With DFT (PBEsol), we obtain for KRbAsOF5 (space group Imm2) an electron effective mass of 0.83 electron masses.
With BLYP, we obtain for ReAlSi (space group P4/nmm) an electron effective mass of 0.56 electron masses.
Calculations on Sn2SSe (space group Pmc21) with GLLB-SC yield an electron effective mass of 0.26 electron masses.
With DFT (r2SCAN), we obtain for BaAlSi5O2N7 (space group P1) an electron effective mass of 0.59 electron masses.
Calculations on Zn4SSe3 (space group I-42m) with GLLB-SC yield an electron effective mass of 0.13 electron masses.
With rev-vdW-DF2, we obtain for ZrPt2Se6 (space group C2/m) (-2.4% biaxial strain in the (001) plane) (remark: doubtful) an electron effective mass of 0.38 electron masses.
Calculations on InGeS3 (space group C2/m) with MS-PBEl yield an electron effective mass of 0.32 electron masses.
Calculations on Pb2SnO4 (space group I4/mmm) (3 GPa) with WC yield an electron effective mass of 0.40 electron masses.
Calculations on Pb2HfTiO6 (space group Cm) with DFT (PBEsol) yield an electron effective mass of 0.38 electron masses.
With r²SCAN+U, we obtain for MgMn2Fe2(PO4)4 (space group Pm) an electron effective mass of 2.90 electron masses.
With r²SCAN+SOC, we obtain for AgGa2AsSe2 (space group I-4m2) (remark: doubtful: the gap is so narrow that the bands may be inverted) an electron effective mass of 0.06 electron masses.
With DFT (r2SCAN), we obtain for Cs2GeF2Cl4 (space group I4/mmm) an electron effective mass of 0.77 electron masses.
With DFT (r2SCAN), we obtain for dolomite CaMg(CO3)2 (space group R-3) an electron effective mass of 2.00 electron masses.
With rev-vdW-DF2, we obtain for an isolated sheet of Ga4Se3S (space group Cm) (2L) an electron effective mass of 0.16 electron masses.
With r²SCAN+rVV10, we obtain for Cs3TbY2S6 (space group C2/m) an electron effective mass of 0.48 electron masses.
Calculations on K2ScSbS4 (space group P2/m) with DFT (LDA) yield an electron effective mass of 0.85 electron masses.